[r²SCAN] AlRhCa in Pbcm: mean Bader basin volume (Ca) = 14.8 Å³, mean Bader basin volume (Rh) = 33.6 Å³, mean Bader basin volume (Al) = 12.2 Å³